Calculated properties

1. Pt2InSi2 (C2/m): r²SCAN electric field gradient Vzz at In -22.3 ×10²¹ V/m², asymmetry parameter of the electric field gradient at In 0.67, unsigned quadrupole coupling constant (QCC) of In 416 MHz, highest In NQR frequency 66.8 MHz, electric field gradient Vzz at Si 2.48 ×10²¹ V/m², asymmetry parameter of the electric field gradient at Si 0.01